Computed values

[r2SCAN] Ba2NiAu [Amm2]: ε″ (interband, 0.5 eV) = 20, ε″ (interband, 0.75 eV) = 20, ε″ (interband, 1 eV) = 21, ε″ (interband, 1.25 eV) = 19, ε″ (interband, 1.5 eV) = 16, ε″ (interband, 2 eV) = 15
[r2SCAN+U] Ce4NbO10 [R-3m]: ε″ (interband, 0.5 eV) = 0.75, ε″ (interband, 0.75 eV) = 0.17, ε″ (interband, 1 eV) = 0.34, ε″ (interband, 1.25 eV) = 0.42, ε″ (interband, 1.5 eV) = 0.18, ε″ (interband, 2 eV) = 0.13